First-principles data

Q: What does r2SCAN+rVV10 give for P-3m1 Tm2O2S(01-11) on Cmc21 Y3GaO6(110)?
A: The interfacial work of separation is 1.16 J m-2, the minimum interfacial distance is 2.20 angstrom and the interfacial dipole energy is 1.43 eV.

Task: estimate the DFT-r2SCAN result for Sc4SnSbN in Cmcm (remark: metallic, and in good metals electrons carry most of the heat).
Answer: Pugh's ductility index (B/G) 1.86, speed of sound (longitudinal) 5.56 km/s, transverse sound velocity 3.11 km/s, average sound velocity 3.46 km/s, Debye temperature 378 K and theoretical minimum κL 0.88 W/m·K

Task: estimate the DFT-r2SCAN result for Hg2GeSiAs4 in Fmm2 (remark: doubtful: it includes the strain energy of another functional's geometry).
Answer: energy relative to the I-4 ordering 76.01 meV atom⁻¹

Q: What does DFT-r2SCAN give for CaCuAsO4 in Imma?
A: The me*[001] is 0.51 m₀, the effective electron mass in the a direction is 0.79 m₀ and the b-axis electron effective mass is 1.3 m₀.

Q: What does DFT-HSE06 give for AgTaMoO6 in P-31c?
A: The computed bandgap is 2.08 eV.

Q: What does DFT-r2SCAN give for ScPt6Zn in P4/mmm?
A: The nearest-neighbour Pt–Pt distance is 2.75 angstrom, the Pt–Zn nearest-neighbor distance is 2.75 angstrom and the Sc–Pt nearest-neighbor distance is 2.79 angstrom.

Task: estimate the HSE06+SOC result for conduction electrons in Te2SeO7 in Pmn21.
Answer: maximum power factor divided by relaxation time at 300 K 15 ×10¹⁰ W/(m K² s), maximum power factor divided by relaxation time at 600 K 27 ×10¹⁰ W/(m K² s) and maximum power factor divided by relaxation time at 900 K 31 ×10¹⁰ W/(m K² s)

Task: estimate the PET-OMat-S (machine-learned potential) result for RbLiIrCl6 in P-31m.
Answer: formation energy from the elements -1.11 eV/atom

Task: estimate the DFT-r2SCAN result for MgPt2O6 in P-31m.
Answer: Pt 5d PDOS at EF (states/eV/Pt atom) 0.34 and O 2p PDOS at EF (states/eV/O atom) 0.26

Task: estimate the DFT-r2SCAN result for Sc2Rh3Si in R-3m.
Answer: bare Drude plasma energy 4.33 eV, unscreened plasma energy (minimum over polarisation directions) 3.15 eV, lowest-energy plasmon 11.10 eV, −ε′/ε″ (633 nm) 0.01, solar absorptance at zero transmittance 38 % and daylight transmission at 10 nm thickness 16 %

Task: estimate the r2SCAN+U result for MnInCr2O6 in P1.
Answer: rms vibrational amplitude of manganese along a single axis at T = 298 K 0.059 angstrom, rms vibrational amplitude of indium along a single axis at T = 298 K 0.063 angstrom, rms vibrational amplitude of chromium along a single axis at T = 298 K 0.056 angstrom and rms vibrational amplitude of oxygen along a single axis at T = 298 K 0.070 angstrom

Task: estimate the PET-OMat-S (machine-learned potential) result for YTiPt in P4/nmm (remark: without LO-TO splitting).
Answer: highest Γ-point phonon frequency 273 1/cm

Q: What does r2SCAN+rVV10 give for BaZn in R-3m?
A: The cohesive energy (E_coh) is 2.14 eV/atom and the ρ_calc is 4.33 g/cm³.

Task: estimate the r2SCAN+SOC result for Al on the Ge site (Al_{Ge}) (site 3 of 10) in Ge10Si5C in Pm (site fraction 1/20).
Answer: density of states N(E) averaged over approximately EF ± 0.4 eV 0.106 states/eV per atom

Task: estimate the DFT-HSE06 result for Mg2NH in I41/amd.
Answer: computed direct gap Eg^dir 3.72 eV and computed E_gap with SO coupling 3.72 eV

Task: estimate the r2SCAN with HSE06 band edges result for a missing Sb atom (v_{Sb}) in OsSbSe in P21/c.
Answer: ZPL (h⁺ capture at q = -2) 1.18 eV, Franck–Condon shift for hole capture at charge -2 0.07 eV, free-to-bound emission peak (radiative hole capture, initial q = -2) 1.11 eV and emission linewidth at 300 K for hole capture by the -2 charge state 0.14 eV

Task: estimate the r2SCAN+U result for Cs2NaPuBr5 in Cmc21.
Answer: number of electrons in occupied 5p states per Cs atom 6.0, cesium 5p band centre (filled states only, valence band top at zero) -10.27 eV, number of electrons in occupied 6d states per Pu atom 1.1, number of electrons in occupied 5f states per Pu atom 6.0, plutonium 5f band centre (filled states only, valence band top at zero) -0.41 eV and number of electrons in occupied 4p states per Br atom 5.6

Task: estimate the DFT-r2SCAN result for an O interstitial defect (O_{i}) in Sc5TaN6 in C2/m.
Answer: O–host binding energy for a single guest atom 0.34 eV, relaxation volume of one O interstitial 13.6 Å3 and difference in total cell magnetic moment (with minus without one interstitial O atom) 0.00 Bohr magnetons

Q: What does DFT-r2SCAN give for Rb6Si10O23 in Amm2 (remark: without LO-TO splitting)?
A: The highest Γ-point phonon frequency is 1152 1/cm.

Q: What does DFT-r2SCAN give for VPt2Al4 in R-3m?
A: The net spin moment is 0.36 Bohr magnetons per atom.

Task: estimate the DFT-r2SCAN result for MgAgSn in F-43m.
Answer: compression modulus 64 GPa

Q: What does r2SCAN+rVV10 give for Ba3Ag2Zn2Sb4 in P-3m1 (remark: metallic, and in good metals electrons carry most of the heat)?
A: The Pugh's ductility index (B/G) is 1.89, the speed of sound (longitudinal) is 3.55 km/s, the transverse sound velocity is 1.98 km/s, the average sound velocity is 2.20 km/s, the Debye temperature is 211 K and the theoretical minimum κL is 0.43 W/m·K.

Q: What does r2SCAN+U give for FeAuO4 in I41md (temperature: 300 K)?
A: The cubic-to-harmonic force ratio in percent at classical thermal displacements is 14, the 100 × τ_4ph⁻¹/τ_total⁻¹ for heat-carrying modes is 12 and the percentage of lattice thermal conductivity from wave-like tunnelling is 2.

Task: estimate the r2SCAN+rVV10 result for R-3c Al2O3(0001) on R-3m Ba3V2O8(0001).
Answer: interfacial work of separation 1.56 J m-2, minimum interfacial distance 1.83 angstrom and interfacial dipole energy 2.69 eV